Simulation summary

According to r2SCAN+rVV10, BaZnTiSe4 [P4/nbm] has a highest phonon frequency of 365 cm-1, a highest longitudinal phonon frequency at gamma of 365 cm-1, a mean phonon frequency of 150 cm-1, a Debye temperature of the mean phonon frequency of 288 K, a widest phonon gap of 100 cm-1 and a zero point energy of 27.9 meV/atom.
At the PET-OMAD-S+D3(BJ) (machine-learned potential) level, an atomically thin sheet of AgPbI3 [Cmc21] (number of layers: 1) shows a cleavage energy of 0.38 J/m².
According to DFT-HSE06, BeAg2GeS4 [I-42m] (at the lattice parameters of BeAg2SnS4) has a calculated smallest direct gap of 1.700 eV.
At the DFT-r2SCAN level, Y3Sn4 [Cmcm] shows a colour CIELAB (L*) of 76, a colour CIELAB (a*) of 1, a colour CIELAB (b*) of -2 and a colour CIELAB (C*) of 2.
At the r2SCAN+rVV10 level, the (01-13) surface of 1T-VS2 [P-3m1] (ending in S over V) shows a surface energy of 0.36 J/m².
At the HSE06 with spin–orbit coupling level, CB electrons in spinel ZnIn2O4 shows a Seebeck coefficient at 300 K (doping 1e+18 per cm³) of -309 μV/K, a Seebeck coefficient at 300 K (doping 1e+19 per cm³) of -132 μV/K and a Seebeck coefficient at 300 K (doping 1e+20 per cm³) of -35 μV/K.
According to SevenNet-0 (machine-learned potential), CsRu2AsP [Cmcm] has a bulk modulus of 44 GPa.
According to r2SCAN+rVV10, PaHTeS [R3m] has an electron mass (in the ab plane) of 7.1 m_e.